Computed values

PBEsol gives tetragonal V2O5 [I4/mmm, #139] a conventional cell volume (14 atoms) of 211.6 Å³. PET-MAD-S 1.6 (machine-learned potential) predicts that tetragonal W3Nb2Mo [P4/mmm, #123] has a unit cell volume of 99.62 Å³, a number of formula units Z of 1 and a volume per atom of 16.60 Å³. PBEsol gives Be4ZnS5 [R3m] a volume of the unit cell (hexagonal axes, Z = 3) of 454.3 Å³ and a volume per atom of 15.14 Å³. r²SCAN predicts that monoclinic Bi3O5 [C2/m, #12] has a unit cell volume of 259.5 Å³, a number of atoms in the cell of 16 and a volume per atom of 16.22 Å³. r²SCAN predicts that rhombohedral GaMg2SbO6 [R3, #146] has a unit cell volume (hexagonal axes, Z = 3) of 311.1 Å³. r²SCAN predicts that orthorhombic BeZr2B3 [Pmm2, #25] has a unit-cell volume of 65.76 Å³ and a number of atoms in the cell of 6. r²SCAN+rVV10 predicts that YZnSbTe [P3m1] has a volume of the conventional unit cell of 121.5 Å³ and a number of formula units Z of 1. PBE predicts that monoclinic MoZrHf2C4 [C2/m, #12] has a unit cell volume (16 atoms) of 192.3 Å³. PBEsol gives MnCu2Ga [P4/mmm] (remark: not the ground state; doubtful: it relaxed to a cell whose proportions differ from the given one's by over 8%) a cell volume V of 48.64 Å³ and a number of atoms in the cell of 4. HSE06+D3(BJ) gives tetragonal Ta3Te2 [I4/mmm, #139] a volume of the unit cell (Z = 2) of 205.5 Å³. PBEsol gives monoclinic Sn4Cu3Au [C2/m, #12] a unit cell volume (Z = 2) of 309.8 Å³ and a volume per atom of 19.36 Å³. vdW-DF3-opt2 predicts that trigonal GeTe2 [P-3m1, #164] has a unit-cell volume of 82.92 Å³ and a number of atoms in the cell of 3. r²SCAN+rVV10 predicts that monoclinic IrTe2 [C2/m, #12] has a conventional cell volume (18 atoms) of 430.0 Å³. HSE06 gives tetragonal Ga2ZnSiAs4 [I-42m, #121] a cell volume (Z = 2) of 356.9 Å³. r²SCAN predicts that orthorhombic BiCu2LaBa2O7 [Pmm2, #25] has a cell volume V (13 atoms) of 197.1 Å³. AM05 gives Be2SiO4 [R-3] a unit cell volume (hexagonal axes) of 1123 Å³, a number of formula units Z of 18 and a volume per atom of 8.910 Å³. r²SCAN predicts that rhombohedral GaBeNi3Sc [R3m, #160] has a unit cell volume (hexagonal axes) of 217.1 Å³, a number of atoms in the cell of 18 and a volume per atom of 12.06 Å³. r²SCAN gives rhombohedral Sc2Zn2O5 [R3m, #160] a cell volume V (hexagonal axes, 27 atoms) of 329.4 Å³. r²SCAN gives AgFeBr2I2 [C2] a unit cell volume (Z = 2) of 441.1 Å³. SevenNet-0+D3(BJ) (machine-learned potential) predicts that monoclinic CdPO2F [P21/m, #11] (remark: doubtful: it relaxed to a cell whose proportions differ from the given one's by over 8%) has a unit cell volume of 147.3 Å³ and a number of formula units Z of 2. rev-vdW-DF2 predicts that trigonal Sn4C3Ge [P3m1, #156] has a volume of the conventional unit cell of 152.1 Å³, a number of atoms in the cell of 8 and a volume per atom of 19.01 Å³. r²SCAN gives rhombohedral Ir3RhB [R3m, #160] a volume of the unit cell (hexagonal axes, Z = 3) of 190.1 Å³. LDA predicts that PtRh4Ti5 [P4/mmm] has a unit cell volume of 143.8 Å³, a number of formula units Z of 1 and a volume per atom of 14.38 Å³. LDA predicts that rhombohedral Bi2SbS [R-3m, #166] has a cell volume V (hexagonal axes) of 323.7 Å³ and a number of formula units Z of 3.